DFT-r2SCAN predicts that BaPr₂ZnS₅ [No. 140] has a relative change in cell parameter a (%) for a relative volume change of 1% of 0.35 and a percentage lattice strain Δc/c at 1% volume dilatation of 0.30.

DFT-r2SCAN predicts that Pt₅AgP [No. 123] has a relative change in cell parameter a (%) for a relative volume change of 1% of 0.30 and a percentage lattice strain Δc/c at 1% volume dilatation of 0.39.

DFT-r2SCAN predicts that LaBiCu₂O₂S₂ [No. 99] has a relative change in cell parameter a (%) for a relative volume change of 1% of 0.24 and a percentage lattice strain Δc/c at 1% volume dilatation of 0.51.

DFT-r2SCAN gives La₂Pd₂O₅ [No. 84] a relative change in cell parameter a (%) for a relative volume change of 1% of 0.38 and a percentage lattice strain Δc/c at 1% volume dilatation of 0.24.

DFT-r2SCAN gives Hf7ZrO16 [I-4m2] a relative change in cell parameter a (%) for a relative volume change of 1% of 0.24 and a percentage lattice strain Δc/c at 1% volume dilatation of 0.52.

DFT-r2SCAN predicts that ScGe3 [Cmcm] has a relative change in cell parameter a (%) for a relative volume change of 1% of 0.36, an axial strain εb (%) at a volume strain of 1% of 0.37 and a percentage lattice strain Δc/c at 1% volume dilatation of 0.27.

DFT-r2SCAN predicts that titanium diphosphide (TiP₂) [No. 62] has a relative change in cell parameter a (%) for a relative volume change of 1% of 0.38, an axial strain εb (%) at a volume strain of 1% of 0.35 and a percentage lattice strain Δc/c at 1% volume dilatation of 0.27.

DFT-r2SCAN gives InAlP₂ [No. 122] a relative change in cell parameter a (%) for a relative volume change of 1% of 0.34 and a percentage lattice strain Δc/c at 1% volume dilatation of 0.33.

r2SCAN+U+rVV10 predicts that vanadium tetrafluoride (VF₄) [No. 14] has a relative change in cell parameter a (%) for a relative volume change of 1% of 0.53, an axial strain εb (%) at a volume strain of 1% of 0.37 and a percentage lattice strain Δc/c at 1% volume dilatation of 0.08.

r2SCAN+rVV10 predicts that SrSnSe2 [Cm] has a relative change in cell parameter a (%) for a relative volume change of 1% of 0.36, an axial strain εb (%) at a volume strain of 1% of 0.28 and a percentage lattice strain Δc/c at 1% volume dilatation of 0.36.

DFT-r2SCAN predicts that LaRhGe₂ [No. 63] has a relative change in cell parameter a (%) for a relative volume change of 1% of 0.42, an axial strain εb (%) at a volume strain of 1% of 0.23 and a percentage lattice strain Δc/c at 1% volume dilatation of 0.35.